DFT results

1. Cu2Ag7 (space group I4/mmm): r2SCAN volume 16.0 Å³ per atom
2. Pt2CuB2 (space group I4/mmm): r2SCAN states at the Fermi level per eV per atom of its element (Pt 5d) 0.13, states at the Fermi level per eV per atom of its element (Cu 3d) 0.052, states at the Fermi level per eV per atom of its element (B 2p) 0.12